Crystal, Space group, Method, Remark, Result
PtHfSi, P-62m, r2SCAN, without LO-TO splitting, highest optical phonon frequency at Γ 384 cm-1
TiAcO3, Pm-3m, r2SCAN+rVV10, -, bulk modulus K 190 GPa